r²SCAN predicts that ZnTeO4 (P2/c) has a B/G ratio of 2.20, a longitudinal sound velocity vL of 6.10 km s⁻¹, a vt of 3.25 km s⁻¹, an average sound velocity of 3.63 km s⁻¹, a T_Debye of 483 K and a κ_min of 1.4 W/m-K.